DFT results

With r²SCAN+rVV10, we obtain for BaPo [Fm-3m] (remark: without LO-TO splitting) a highest optical phonon frequency at Γ of 86 cm⁻¹. Calculations on Mn_i migration in ordered zincblende Si0.5Ge0.5 (q=+1, unpaired electrons: 4) with r2SCAN yield a migration energy for three-dimensional diffusion of 0.51 eV.